Calculated properties

* Bi3Sb2Te2 in C2/m: PBEsol unit-cell volume (Z = 2) 474.6 Å³
* intermetallic BaMg$_{2}$In$_{2}$ in I4/mmm: r2SCAN+rVV10 unit-cell volume 294.6 Å³, number of atoms in the cell 10
* LuFeC2 in Amm2: r2SCAN unit-cell volume 92.40 Å³, number of atoms in the cell 8
* RbAgNpBr6 in P-31c: r2SCAN+U unit-cell volume (Z = 2) 703.4 Å³, volume per atom 39.08 Å³
* NpPd$_{2}$Ge$_{2}$ (neptunium palladium germanide) in I4/mmm: HSE06 unit-cell volume (Z = 2) 188.2 Å³
* intermetallic HfNbWMo$_{3}$ in P4mm: r2SCAN unit-cell volume (Z = 1) 101.1 Å³, volume per atom 16.85 Å³
* wurtzite silicon carbide: r2SCAN unit-cell volume (Z = 2) 41.31 Å³
* erbium arsenide in Fm-3m: r2SCAN unit-cell volume (Z = 4) 189.8 Å³, volume per atom 23.72 Å³
* intermetallic Zr$_{4}$Ta$_{4}$AgAu$_{3}$ in I4mm: r2SCAN+D3(BJ)-ATM unit-cell volume 456.2 Å³, number of formula units Z 2, volume per atom 19.01 Å³
* W3Mo5N8 in Cm: PBEsol unit-cell volume (32 atoms) 316.9 Å³
* perovskite BaZrS3 in Pnma: HSEsol unit-cell volume (Z = 4) 485.6 Å³, volume per atom 24.28 Å³
* intermetallic MoNi$_{4}$Pt$_{3}$ in Immm: r2SCAN unit-cell volume (Z = 2) 209.0 Å³
* Al4 As1 Bi3 in Pmm2: PBEsol unit-cell volume 235.4 Å³, number of formula units Z 1
* Dy5SiS5 in C2/m: r2SCAN unit-cell volume 521.6 Å³, number of atoms in the cell 22, volume per atom 23.71 Å³
* B3 C1 Ni8 in P422: HSE06 unit-cell volume 101.5 Å³, number of formula units Z 1
* intermetallic Ru$_{3}$Co$_{2}$Ni in P3m1: PBEsol unit-cell volume (6 atoms) 72.57 Å³